Calculations on Al20AsN19 (#6) with r2SCAN yield a cell volume (Z = 1) of 434.4 Å³.
With r2SCAN, we obtain for YPt2Ge3 (#12) a cell volume of 438.5 Å³ and a number of formula units Z of 4.
With AM05, we obtain for SbPt7 (#225) a cell volume (32 atoms) of 496.8 Å³.
Calculations on VPdAl2 (#123) with HISS yield a cell volume (Z = 1) of 55.96 Å³ and a volume per atom of 13.99 Å³.